Simulation summary

Ag2 Ca1 Se2 (P$\bar{3}$m1) by vdW-DF2 -> volume of the unit cell 129.2 Å³, number of atoms in the cell 5, volume per atom 25.84 Å³
Be1 F4 Sr1 (I4$_1$/a) by DFT-r2SCAN -> cell volume V (24 atoms) 294.0 Å³, volume per atom 12.25 Å³
C4 Mo1 Ta2 W1 (Amm2) by DFT-r2SCAN -> conventional cell volume 174.8 Å³, number of formula units Z 2
Al1 Rh2 W1 (P4/mmm) by DFT-r2SCAN -> cell volume V 55.55 Å³, number of formula units Z 1
ordered Cs$_{0.5}$K$_{0.5}$I (P4/mmm) by DFT-PBEsol -> unit-cell volume 202.1 Å³, number of atoms in the cell 4, volume per atom 50.53 Å³
MgZrF6 (Fm-3m) by r2SCAN0 -> conventional cell volume 499.8 Å³, number of formula units Z 4
Al12 Hg1 Mn16 (I$\bar{4}$3m) by DFT-PBE -> conventional cell volume (Z = 2) 835.8 Å³
Al3Ni2 (Cmmm) by SevenNet-l3i5 (machine-learned potential) -> volume of the unit cell 134.9 Å³, number of formula units Z 2
Ni3 Si2 Zn1 (P1) by DFT-r2SCAN -> unit cell volume 270.7 Å³, number of atoms in the cell 24
Al3 As1 P1 Sb1 (Cm) by DFT-PBEsol -> unit cell volume 287.4 Å³, number of formula units Z 2
D03 Mn$_3$Si by DFT-PBEsol (remark: doubtful) -> unit-cell volume (16 atoms) 173.9 Å³, volume per atom 10.87 Å³
Cl6 Li1 Rb1 Sn1 (P312) by DFT-HSE06 -> unit-cell volume 276.3 Å³, number of atoms in the cell 9, volume per atom 30.70 Å³
Co4 Pr1 Y1 (F$\bar{4}$3m) by DFT-r2SCAN -> unit cell volume 383.8 Å³, number of formula units Z 4
Rb2Ge2O3 (I213) by r2SCAN+rVV10 -> cell volume (Z = 4) 554.7 Å³, volume per atom 19.81 Å³
Ga8P3As5 (P2) by DFT-PBEsol -> unit cell volume (16 atoms) 346.3 Å³
Ge1 Se4 Sn1 (P$\bar{3}$m1) by PBE+D3(BJ) -> cell volume V 142.4 Å³, number of formula units Z 1, volume per atom 23.73 Å³